Simulation summary

compound & symmetry & functional & cross-section at the first peak of the S K edge by the Bethe-Salpeter equation [Mb] \\
\hline
Bi4GeS7 & P-3m1 & the Bethe-Salpeter equation for an X-ray absorption spectrum (on r2SCAN's bands) & 0.44 \\